DFT results

Crystal & Space group & Functional & Result \\
\hline
Ni$_{6}$Ge$_{2}$Sb & P$\bar{6}$2m & DFT-r2SCAN & interband ε$_{2}$ at 3 eV 9.6; interband ε$_{2}$ at 5 eV 9.2 \\
Sr$_{2}$AgAu$_{3}$ & Cm & DFT-r2SCAN & interband ε$_{2}$ at 3 eV 6.5; interband ε$_{2}$ at 5 eV 5.0 \\
Mg6Cu2Zn & Immm & DFT-r2SCAN & interband ε$_{2}$ at 0.5 eV 134; interband ε$_{2}$ at 0.75 eV 120; interband ε$_{2}$ at 1 eV 68; interband ε$_{2}$ at 1.25 eV 46; interband ε$_{2}$ at 1.5 eV 29; interband ε$_{2}$ at 2 eV 14 \\
MgPt$_{2}$In & P4/mmm & DFT-r2SCAN & interband ε$_{2}$ at 3 eV 13; interband ε$_{2}$ at 5 eV 6.3 \\
FeIr$_{6}$Ga & P4/mmm & DFT-r2SCAN & interband ε$_{2}$ at 3 eV 14; interband ε$_{2}$ at 5 eV 8.8 \\
Pd$_{15}$Zn$_{4}$Bi & P4/mmm & DFT-r2SCAN & interband ε$_{2}$ at 3 eV 11; interband ε$_{2}$ at 5 eV 5.4 \\
Mg$_{3}$ZrCu$_{8}$ & P3m1 & DFT-r2SCAN & interband ε$_{2}$ at 0.5 eV 148; interband ε$_{2}$ at 0.75 eV 82; interband ε$_{2}$ at 1 eV 61; interband ε$_{2}$ at 1.25 eV 40; interband ε$_{2}$ at 1.5 eV 26; interband ε$_{2}$ at 2 eV 18 \\
BaRhPtIn$_{2}$ & P4/nmm & DFT-r2SCAN & interband ε$_{2}$ at 3 eV 8.0; interband ε$_{2}$ at 5 eV 3.6 \\
Y$_{2}$Pt$_{7}$Al$_{12}$ & P$\bar{6}$ & DFT-r2SCAN & interband ε$_{2}$ at 3 eV 13; interband ε$_{2}$ at 5 eV 8.2 \\
CaPdBi$_{2}$ & Cmcm & r2SCAN+rVV10 & interband ε$_{2}$ at 0.5 eV 49; interband ε$_{2}$ at 0.75 eV 35; interband ε$_{2}$ at 1 eV 32; interband ε$_{2}$ at 1.25 eV 24; interband ε$_{2}$ at 1.5 eV 20; interband ε$_{2}$ at 2 eV 14 \\
Ta$_{4}$ZnGe & P4/mcc & DFT-r2SCAN & interband ε$_{2}$ at 0.5 eV 41; interband ε$_{2}$ at 0.75 eV 31; interband ε$_{2}$ at 1 eV 25; interband ε$_{2}$ at 1.25 eV 24; interband ε$_{2}$ at 1.5 eV 24; interband ε$_{2}$ at 2 eV 24 \\
NiPd$_{2}$AuAl$_{4}$ & R$\bar{3}$m & DFT-r2SCAN & interband ε$_{2}$ at 0.5 eV 20; interband ε$_{2}$ at 0.75 eV 5.4; interband ε$_{2}$ at 1 eV 3.6; interband ε$_{2}$ at 1.25 eV 3.9; interband ε$_{2}$ at 1.5 eV 3.3; interband ε$_{2}$ at 2 eV 9.8 \\
UNpFeIr & F$\bar{4}$3m & DFT-r2SCAN & interband ε$_{2}$ at 0.5 eV 40; interband ε$_{2}$ at 0.75 eV 46; interband ε$_{2}$ at 1 eV 53; interband ε$_{2}$ at 1.25 eV 53; interband ε$_{2}$ at 1.5 eV 55; interband ε$_{2}$ at 2 eV 44 \\
HfZr2Rh & P4/mmm & DFT-r2SCAN & interband ε$_{2}$ at 3 eV 12; interband ε$_{2}$ at 5 eV 9.2 \\
Yb$_{2}$PtGe$_{6}$ & Amm2 & DFT-r2SCAN & interband ε$_{2}$ at 3 eV 14; interband ε$_{2}$ at 5 eV 8.4 \\
V2CoPtH & P4/mmm & DFT-r2SCAN & interband ε$_{2}$ at 0.5 eV 61; interband ε$_{2}$ at 0.75 eV 52; interband ε$_{2}$ at 1 eV 46; interband ε$_{2}$ at 1.25 eV 40; interband ε$_{2}$ at 1.5 eV 36; interband ε$_{2}$ at 2 eV 35 \\